## UPt4B [P6/mmm], +0.5% biaxial strain in the (11-20) plane
PBEsol results
strain normal to the (11-20) plane: -0.487 %